Calculated properties

We ran r2SCAN with HSE06 band edges on N incorporated on the Se sublattice (NSe) in calcium selenogallate [Fddd, orthorhombic] (32h site at (0.0, 0.09, 0.25), under the most favorable growth conditions for the defect) (remark: further charges may be stable) and found that its E_form at the VBM (q = 0) is 2.95 eV and its E_form at the VBM (q = -1) is 3.67 eV.

When CsLi₂Sb [Cmcm, orthorhombic] is calculated with r2SCAN+rVV10, the volume per atom is 33.5 Å³/atom.